| Crystal | Space group | Case | Theory | Remark | Calculated E_g [eV] | lab value |
|---|---|---|---|---|---|---|
| Mn1 Se4 Ta2 | C2/m | ↑↑ spin arrangement | HSE06 | - | 0.00 | - |
| BiPdSnO6 | P-31c | - | HSE06 | - | 0.00 | - |
| CsO4Br | I41/amd | (001) surface, 18.5 Å film | BLYP | - | 3.72 | - |
| GeSi3 | Pmm2 | - | LDA+SOC | doubtful: the gap is so narrow that the bands may be crossed or inverted | 0.09 | - |
| Ge1 O6 Ta2 | C2/c | - | r2SCAN+rVV10 | - | 2.66 | - |
| rock-salt europium selenide | - | - | r2SCAN+rVV10 | - | 0.00 | band gap = 1.8 eV (NaCl structure, 4f7 to 4f6(5d6s) gap) |
| Mo7 Nb8 O32 Sb1 | Fmm2 | - | HSE06 | - | 1.38 | - |
| SrCaIn2Al2TeSe7 | P1 | - | PBEsol | - | 1.09 | - |
| La6SnP4 | Cmcm | - | r2SCAN+rVV10 | - | 0.00 | - |
| C2 N4 Si1 | Pn-3m | (111) biaxial strain, ε = +2.4% | GW (G₀W₀@HSE06) | - | 6.98 | - |
| TlMoF4 | C2/c | - | HSE06 | - | 3.72 | - |
| Co1 F6 Mg1 Mn1 | P-31c | - | HSE06 | - | 4.93 | - |
| P-phase NaNbO3 | Pbcm | on the r2SCAN structure | G₀W₀@r2SCAN | - | 4.19 | band gap = 3.4 eV (approximate typical value) |
| Au2 S1 Sn1 Te3 Zn1 | Cm | - | HISS | doubtful | 0.21 | - |
| Ni9 Pt4 Ti11 | C2/c | - | r2SCAN | - | 0.00 | - |
| Cl2 I1 La1 | P2_1/m | - | HSE06 | - | 4.08 | - |
| CaAl2HfO6 | Pmc21 | - | r2SCAN | - | 4.79 | - |
| La2 O6 Sn1 Sr1 | R3 | R3 ordered phase, 71% dissimilar pairs | DD-PBE0 | doubtful: a label or description may not fit the structure that was computed | 5.64 | - |
| Cu1 O4 Sn3 | I4mm | - | HSE06+D3(BJ) | not the ground state; doubtful | 1.18 | - |
| Cu1 F2 Fe1 O4 Ta1 | Pna2_1 | - | r2SCAN+U | - | 2.00 | - |
| Ca1 Cs3 I8 In3 | R-3m | - | r2SCAN+rVV10 | - | 2.92 | - |
| RhSbS | P213 | - | r2SCAN | - | 1.10 | - |
| delafossite AgInO2 | R-3m | on the r2SCAN structure | G₀W₀@HSE06 | - | 2.29 | band gap = 2.0 eV |
| Ge2 Mg6 Si1 | P-62m | - | HSE06 | - | 0.00 | - |